Computed values

NiRh4ZnAl2 (No. 123); r2SCAN meta-GGA; unit cell volume (Z = 1) 104.4 Å³
BaCdO2 (No. 123); r2SCAN meta-GGA; unit cell volume 70.36 Å³; number of formula units Z 1
NiCr2ZrO6 (No. 7); r2SCAN+U; unit cell volume 808.0 Å³; number of formula units Z 8; volume per atom 10.10 Å³
Ta3NbGa2B2 (No. 8); PET-OMat-S (machine-learned potential); unit cell volume 244.2 Å³; number of formula units Z 2
D019 Ti3In; SevenNet-l3i5 (machine-learned potential); volume of the conventional unit cell 145.3 Å³; number of formula units Z 2
BaMg2AgIn (No. 107); PET-OMat-S (machine-learned potential); unit-cell volume 289.0 Å³; number of atoms in the cell 10; volume per atom 28.90 Å³
Sc3Te2Se2 (C2/m); r2SCAN meta-GGA; unit cell volume 356.2 Å³; number of atoms in the cell 14
NiAuSn4 (No. 123); r2SCAN meta-GGA; conventional cell volume 136.3 Å³; number of formula units Z 1